Simulation summary

Formula, Space group, Case, Method, HSE06 minimum same-k energy spacing from the lowest conduction band to the next near the conduction band minimum (up to 5 eV) [eV]
SrGa2Si2O8, Pnma, carriers: electrons, HSE06 hybrid DFT, 1.76